Simulation summary

Crystal, Symmetry, Case, Theory, AMSET thermopower at n = 10¹⁹ cm⁻³ and T = 900 K [μV K⁻¹], Peak n-type thermoelectric power factor S²σ at 900 K from AMSET [μW/(cm K²)], AMSET power factor at 900 K and optimal electron doping along the most favourable axis [μW/(cm K²)], AMSET n-type PF_best/PF_worst at 900 K and the optimal doping for the best axis, "zT_max (n-type, 900 K, assumed κ_lat)"
KBaBiUO7, Imma, "temperature: 900, bands: hse06, carriers: electrons, doping: 19", "AMSET without the carriers' screening of phonons (r2SCAN's bands fitted to HSE06's, with spin-orbit coupling)", -613, 7.5, 22.0, 104.4, 0.53